Computed values

Compound & Space group & Theory & Remark & ΔHf [eV atom⁻¹] \\
\hline
LiCePu2S4 & #10 & r2SCAN meta-GGA & - & -2.10 \\
Sr4Pt2AuZn & #187 & BLYP & doubtful: it includes the strain energy of another functional's geometry & -0.75 \\
CdInSbSe & #160 & DFT (PBEsol) & - & -0.29 \\
Cu11Hg6ZnSn5BTe24 & #1 & r2SCAN meta-GGA & - & -0.17 \\
lithium aluminum disulfide & #115 & TM & - & -1.31 \\
HfPdNi2Si4 & #6 & DFT-LDA & doubtful: it includes the strain energy of another functional's geometry & -0.54 \\
TmPt2 & Fd-3m & vdW-DF-cx & - & -1.12 \\
Ti4MnIr5 & P4/mmm & r2SCAN meta-GGA & - & -0.83 \\